DFT results

rhombohedral yttrium monoselenide(01-12) surface (space group R3m, no. 160) by RPBE → nitrogen adsorption energy calculated with the RPBE functional -0.97 eV